Calculated properties

formula, space group, functional, atomic volume [Å³ per atom]
Bi2Ge2Te2Se3, "P-3m1, no. 164", r2SCAN+D4, 29.4